First-principles data

## GeZn$_{2}$O$_{3}$ in P6$_{3}$mc
MACE-MPA-0 (machine-learned potential) results
volume of the conventional unit cell: 167.5 Å³
number of atoms in the cell: 12

## GaB$_{3}$N$_{2}$P$_{2}$ in Pmm2
LDA results
volume of the conventional unit cell (8 atoms): 102.2 Å³
volume per atom: 12.78 Å³